First-principles data

- Li₂ThGeSeS₃ (Pm, #6): PET-MAD-S 1.6 (machine-learned potential) volume of the conventional unit cell 172.7 Å³, number of atoms in the cell 8, volume per atom 21.58 Å³
- ZrSn₄S₄Se₆ (P3m1, #156): rev-vdW-DF2 cell volume 372.4 Å³, number of formula units Z 1
- TiNb (Pmm2, #25): DFT-PBEsol volume of the conventional unit cell (Z = 3) 102.8 Å³
- NaO (P6̄2m, #189): AM05 unit-cell volume (12 atoms) 152.9 Å³
- ScHf₂NiCu₂Al₃ (Amm2, #38): DFT-PBEsol unit cell volume (18 atoms) 283.3 Å³
- CuPS₄ (P1̄, #2): r2SCAN+D4 conventional cell volume (12 atoms) 291.8 Å³
- La₅Ru₃In₂ (I2₁3, #199): DFT-r2SCAN unit cell volume 1040 Å³, number of atoms in the cell 40
- SrTaNO₂ (I4cm, #108): DFT-PBEsol cell volume 258.4 Å³, number of atoms in the cell 20